compound & space group & theory & result \\
\hline
MnPdAu2 & P4/mmm & DFT (r2SCAN) & Mn 3d PDOS per atom integrated over occupied states 5.5; occupied Mn 3d band centre relative to EF -3.40 eV; Pd 4d PDOS per atom integrated over occupied states 9.5; occupied Pd 4d band centre relative to EF -2.40 eV; Au 5d PDOS per atom integrated over occupied states 9.7; occupied Au 5d band centre relative to EF -4.73 eV \\
Zn2Ga & I4/mmm & DFT (r2SCAN) & Zn 3d PDOS per atom integrated over occupied states 10; occupied Zn 3d band centre relative to EF -7.93 eV; Ga 4s PDOS per atom integrated over occupied states 1.6; occupied Ga 4s band centre relative to EF -6.63 eV; Ga 4p PDOS per atom integrated over occupied states 3.2; occupied Ga 4p band centre relative to EF -3.68 eV \\
As4 P1 S3 Sc8 & #166 & DFT (r2SCAN) & Sc 3d PDOS per atom integrated over occupied states 1.8; occupied Sc 3d band centre relative to EF -3.39 eV; As 4s PDOS per atom integrated over occupied states 1.6; occupied As 4s band centre relative to EF -11.49 eV; As 4p PDOS per atom integrated over occupied states 4.1; occupied As 4p band centre relative to EF -3.32 eV \\
C20H22N8Pd & #2 & r²SCAN+rVV10 & H 1s PDOS per atom integrated over occupied states 0.7; occupied H 1s band center relative to the valence band maximum -5.61 eV \\
Ir1 Ni3 Sb8 & #10 & DFT (r2SCAN) & Ni 3d PDOS per atom integrated over occupied states 8.9; occupied Ni 3d band centre relative to EF -2.53 eV; Ir 5d PDOS per atom integrated over occupied states 8.2; occupied Ir 5d band centre relative to EF -3.02 eV; Sb 5s PDOS per atom integrated over occupied states 1.7; occupied Sb 5s band centre relative to EF -9.51 eV \\
Ag2VO(P2O7) & P21/c & r²SCAN+U & Ag 4d PDOS per atom integrated over occupied states 9.9; occupied Ag 4d band center relative to the valence band maximum -1.58 eV; V 3d PDOS per atom integrated over occupied states 3.0; occupied V 3d band center relative to the valence band maximum -3.17 eV; P 3p PDOS per atom integrated over occupied states 1.1; occupied P 3p band center relative to the valence band maximum -6.70 eV \\
Ni5 Rh4 Ru1 & #12 & DFT (r2SCAN) & Ni 3d PDOS per atom integrated over occupied states 8.7; occupied Ni 3d band centre relative to EF -2.21 eV; Ru 4d PDOS per atom integrated over occupied states 7.2; occupied Ru 4d band centre relative to EF -3.13 eV; Rh 4d PDOS per atom integrated over occupied states 8.3; occupied Rh 4d band centre relative to EF -3.12 eV \\
Ir1 Rh2 Ta1 & #123 & DFT (r2SCAN) & Ta 5d PDOS per atom integrated over occupied states 3.8; occupied Ta 5d band centre relative to EF -3.54 eV; Rh 4d PDOS per atom integrated over occupied states 8.2; occupied Rh 4d band centre relative to EF -3.19 eV; Ir 5d PDOS per atom integrated over occupied states 7.9; occupied Ir 5d band centre relative to EF -3.41 eV \\
Al2 B1 Ca1 Ru2 & #123 & DFT (r2SCAN) & Ru 4d PDOS per atom integrated over occupied states 7.5; occupied Ru 4d band centre relative to EF -2.68 eV; Al 3p PDOS per atom integrated over occupied states 2.2; occupied Al 3p band centre relative to EF -2.87 eV; B 2p PDOS per atom integrated over occupied states 2.4; occupied B 2p band centre relative to EF -3.68 eV \\
Cu(OH)Cl & P21/c & r²SCAN+U+rVV10 & Cl 3p PDOS per atom integrated over occupied states 5.6; occupied Cl 3p band center relative to the valence band maximum -1.74 eV \\
DyPdGa2 & Cmcm & DFT (r2SCAN) & Dy 5d PDOS per atom integrated over occupied states 2.1; occupied Dy 5d band centre relative to EF -2.56 eV; Pd 4d PDOS per atom integrated over occupied states 9.2; occupied Pd 4d band centre relative to EF -3.52 eV; Ga 4s PDOS per atom integrated over occupied states 1.1; occupied Ga 4s band centre relative to EF -6.70 eV \\
Ga1 Ge2 Mg2 Y1 & #26 & DFT (r2SCAN) & Y 4d PDOS per atom integrated over occupied states 2.2; occupied Y 4d band centre relative to EF -2.69 eV; Ga 4s PDOS per atom integrated over occupied states 1.2; occupied Ga 4s band centre relative to EF -6.55 eV; Ga 4p PDOS per atom integrated over occupied states 2.2; occupied Ga 4p band centre relative to EF -4.02 eV \\